We ran r2SCAN+rVV10 on cubic BaTe (100) on top of orthorhombic Ca2Si (001) and found that its interfacial work of separation is 0.648 J m-2, its shortest distance across the interface is 3.13 Å and its interface dipole is -0.171 eV.